Q: What does r²SCAN+rVV10 give for rock-salt YSb (Fm-3m)?
A: The net moment is 0.00 μB/formula unit.

Q: What does r2SCAN meta-GGA give for Heusler DyPd2Sn (remark: 4f moments left out)?
A: The net moment is 0.00 μB/formula unit.

Q: What does r2SCAN meta-GGA give for K2 O4 Pd1 Rb2 (C2/m, no. 12)?
A: The net moment is 0.00 μB/formula unit.

Task: estimate the r2SCAN meta-GGA result for Cu3 O3 Sr1 (Amm2, no. 38) (remark: the magnetic order is undecided).
Answer: net moment 1.00 μB/formula unit

Task: estimate the MGGAC result for Co2 Cu1 Fe2 Ga2 Ni1 (P-4m2, no. 115) (remark: another spin order may be lower).
Answer: net moment 8.87 μB/formula unit

Task: estimate the DFT (PBEsol) result for UB4 (uranium tetraboride) (P4/mbm, no. 127).
Answer: net moment 0.00 μB/formula unit

Q: What does optPBE-vdW give for Nb2 Se4 Te2 V1 (P3m1, no. 156)?
A: The net moment is 1.05 μB/formula unit.

Task: estimate the r2SCAN meta-GGA result for Mn1 O1 Pb8 (C2/m, no. 12).
Answer: net moment 0.00 μB/formula unit